At the mBJ level, BiSrLi [P63/mmc] shows a direction-averaged hole mass mh (harmonic mean) of 0.182 mₑ and a median energy of optical transitions of 3.161 eV.

According to r2SCAN+rVV10, VN(100) grown on WC(10-10) has a work of separation (WoS) of 4.10 J/m², a smallest cross-interface atomic separation of 2.14 angstrom and a contact potential across the interface of -1.71 eV.

According to PBEsol, the (010) CdMgS2 surface [Pmmn] (7.9 Å thick film) has a surface electron affinity (EA) of 4.20 eV.

According to r2SCAN + SOC, mobile electrons in SnMgSr [Pnma] (remark: The undoped crystal's own electrons and holes change the coefficient by 10 μV/K or more up to 10²⁰ per cm³ at 300 K, up to 10²⁰ at 600 K and up to 10²⁰ at 900 K, and the second set's often at heavier doping and lower temperature too. Those values hang on the overlap, and on giving electrons and holes the same relaxation time. r2SCAN can close a real gap. HSE06 gives these bands no gap) has a peak τ-scaled power factor σS²/τ at room temperature of 13 ×10¹⁰ W/(m K² s), a peak τ-scaled power factor σS²/τ at 600 K of 35 ×10¹⁰ W/(m K² s) and a peak τ-scaled power factor σS²/τ at 900 K of 58 ×10¹⁰ W/(m K² s).

At the r2SCAN level, cubic lithium zinc antimonide (remark: signs depend on the cell's orientation) shows a clamped-ion electro-optic coefficient r41 of 5.67 pm/V.

At the r2SCANh level, Bi2La4O9 [P1] shows an optical permittivity ε_opt of 3.89, a min. optical phonon freq. (Γ point) of 50 1/cm and a maximum zone-center phonon frequency with LO-TO splitting of 619 1/cm.

According to r2SCAN, Rb7N12Se [R-3] has a calculated band gap of 0.00 eV.

According to PBEsol+DMFT, L10 CoPt [P4/mmm] has a highest long-lived on-site d-electron moment in the paramagnetic (PM) phase of 1.415 Bohr magnetons and a largest instantaneous d-shell magnetic moment of 1.851 Bohr magnetons.

According to r2SCAN, the (102) CuHf surface [P4/nmm] has a surface energy γ of 1.97 J/m².

According to HSE06, a N_{As}-Si_{Ga} pair in zinc blende gallium monoarsenide has a (1+/1-) charge transition level above the VBM of 1.18 eV and a (1+/1-) charge transition level below the CBM of 0.17 eV.

At the PBE0 level, N on O's site next to Y on Ge's site in α-quartz GeO2 [P3121] (remark: N_O–Y_Ge can rearrange into a lower defect; the host may rearrange around N_O–Y_Ge(+1); Y_Ge can rearrange into a lower defect) shows a binding energy for N_{O}^1+ + Y_{Ge}^0 -> (N_{O}–Y_{Ge})^1+ (energy released on pairing) of 2.82 eV.

According to r2SCAN + SOC, CdCo3N [Pm-3m] has an orbital moment μL of Co for spins parallel to the a axis of 0.042 Bohr magnetons and an orbital moment μL of N for spins parallel to the a axis of 0.003 Bohr magnetons.

According to r2SCAN + SOC, mobile electrons in BiCa4AsO [I4mm] has a thermoelectric power at 900 K and a carrier density of 1e+18 cm⁻³ of -528 uV/K, a thermoelectric power at 900 K and a carrier density of 1e+19 cm⁻³ of -338 uV/K, a thermoelectric power at 900 K and a carrier density of 1e+20 cm⁻³ of -169 uV/K and a thermoelectric power at 900 K and a carrier density of 1e+21 cm⁻³ of -83 uV/K.

According to r2SCAN, Ir3Rh2La [P6/mmm] has a total DOS at the Fermi energy calculated with SOC of 1.16 per eV per atom and a cohesive energy including spin-orbit coupling of 5.99 eV per atom.

At the TPSS level, IrTa3 [Pm-3n] shows a volume of 17.0 Å^3/atom.

At the r2SCAN level, NbTa2 [I4/mmm] shows a resistivity–mean free path product along the worst axis of 5.82 ×10⁻¹⁶ Ω m².